First-principles data

ordered Cd0.5Zn0.5As2 (#76), temperature: 900, bands: hse06, carriers: holes, doping: 19; AMSET without the carriers' screening of phonons (r2SCAN's bands fitted to HSE06's, with spin-orbit coupling); AMSET thermopower at 900 K for 10¹⁹ cm⁻³ hole doping: 475 μV K⁻¹